Task: estimate the GGA-PBEsol result for NTi3Zn3 (Fd-3m).
Answer: formation energy -0.80 eV atom⁻¹

Q: What does rSCAN give for Ga2S5 (I4/m) (remark: doubtful)?
A: The m_e* is 0.34 m_0.

Q: What does r2SCAN+rVV10 give for PtSeTe (P3m1)?
A: The C11 is 174 GPa, the C12 is 58.2 GPa, the C13 is 36.4 GPa, the C33 is 46.1 GPa, the C44 is 33.2 GPa and the C14 is -20.4 GPa.

Q: What does r2SCAN+rVV10 give for Cs2CaEuBi2 (P-4m2) (at 300 K)?
A: The lattice thermal conductivity along the a axis is 1.2 W m⁻¹ K⁻¹, the lattice contribution to the b-axis thermal conductivity is 1.2 W m⁻¹ K⁻¹ and the c-axis phonon thermal conductivity k_ph is 0.69 W m⁻¹ K⁻¹.